Simulation summary

Crystal  Space group  Theory  Calculated VBM–CBM gap [eV]
hexagonal LaMg3Ag2  P6/mmm, #191  r2SCAN  0.00
monoclinic CsZnGaBr4  P21/m, #11  HSE06  3.98